According to r²SCAN, ZnMnS2 (P3m1) has a C_v(50 K) of 24.8 J/(mol K), a C_v(100 K) of 52.4 J/(mol K), a C_v(200 K) of 81.2 J/(mol K), a C_v(298 K) of 90.4 J/(mol K), a C_v(600 K) of 97.2 J/(mol K) and a C_v(1000 K) of 98.8 J/(mol K). At the r²SCAN+rVV10 level, ZrGeTe4 (Cmc21) shows a C_v(50 K) of 66.0 J/(mol K), a C_v(100 K) of 112.8 J/(mol K), a C_v(200 K) of 138.6 J/(mol K), a C_v(298 K) of 144.6 J/(mol K), a C_v(600 K) of 148.2 J/(mol K) and a C_v(1000 K) of 149.4 J/(mol K). According to r²SCAN, Ba2Mg3F10 (C2/m) has a C_v(50 K) of 60 J/(mol K), a C_v(100 K) of 153 J/(mol K), a C_v(200 K) of 270 J/(mol K), a C_v(298 K) of 318 J/(mol K), a C_v(600 K) of 358 J/(mol K) and a C_v(1000 K) of 369 J/(mol K). At the r²SCAN level, Sr3CaMn2O5S2 (I-4m2) shows a C_v(50 K) of 55 J/(mol K), a C_v(100 K) of 142 J/(mol K), a C_v(200 K) of 238 J/(mol K), a C_v(298 K) of 276 J/(mol K), a C_v(600 K) of 311 J/(mol K) and a C_v(1000 K) of 318 J/(mol K).